compound  symmetry  case  theory  substitution energy [eV]
wolframite-type NbScO4  -  bismuth replacing niobium (BiNb), substituted fraction x = 1/4  r2SCAN meta-GGA  7.44
ScK3Cl6  R-3, No. 148  lead replacing scandium (PbSc), substituted fraction x = 1/4  HSE06 hybrid DFT  6.36
Cu2CdSnSe2Te2  Fmm2  Zn substituting for Cu, 1 in 8  r2SCAN meta-GGA  -0.25
In2HgCu2S5  P1, No. 1  aluminum replacing indium (AlIn) (site 1 of 2), substituted fraction x = 1/8  r²SCAN+D3(BJ)-ATM  -1.17